Crystal  Space group  Method  Remark  Result
trigonal Ru3As2  P-3m1  PBEsol  -  cell volume V (Z = 1) 74.91 Å³; volume per atom 14.98 Å³
hexagonal TaGe  P6_3/mmc  rSCAN  -  cell volume V (4 atoms) 87.20 Å³; volume per atom 21.80 Å³
Mn2GaSe4  Fd-3m  r2SCAN  -  cell volume V 1245 Å³; number of formula units Z 8; volume per atom 22.24 Å³
orthorhombic Cd2OS  Pnma  r2SCAN+rVV10  doubtful: it relaxed to a cell whose proportions differ from the given one's by over 8%  cell volume V 292.3 Å³; number of atoms in the cell 16
trigonal BaScMg2In2  P-3m1  vdW-DF-cx  -  cell volume V (Z = 1) 170.3 Å³; volume per atom 28.38 Å³
A15 V3Ir  -  rVV10  -  cell volume V 111.3 Å³; number of formula units Z 2; volume per atom 13.91 Å³
orthorhombic SnGeS2  Pmn2_1  vdW-DF-C09  -  cell volume V 175.4 Å³; number of formula units Z 2
LiRhCuBi  F-43m  PET-OMAD-S (machine-learned potential)  -  cell volume V (Z = 4) 250.3 Å³
V6RhGa  Pm-3  PET-OMat-S (machine-learned potential)  -  cell volume V 109.2 Å³; number of formula units Z 1
cubic HfPdNiAl  F-43m  PBEsol  -  cell volume V 238.1 Å³; number of atoms in the cell 16; volume per atom 14.88 Å³
rhombohedral ScGa(BO3)2  R-3  r2SCAN  -  cell volume V (hexagonal axes) 278.4 Å³; number of formula units Z 3; volume per atom 9.280 Å³
UIr3B2  P6/mmm  r2SCAN  -  cell volume V 81.18 Å³; number of formula units Z 1; volume per atom 13.53 Å³
In7P2As3Sb2  R3m  HISS  -  cell volume V (hexagonal axes, 42 atoms) 1210 Å³; volume per atom 28.81 Å³
rock-salt YSe  Fm-3m  LDA  -  cell volume V (8 atoms) 180.3 Å³
RhPt2Zn3  P4/mmm  r2SCAN+rVV10  -  cell volume V 81.77 Å³; number of atoms in the cell 6
triclinic Mg23PtN16  P1  r2SCANh  -  cell volume V (Z = 1) 488.4 Å³; volume per atom 12.21 Å³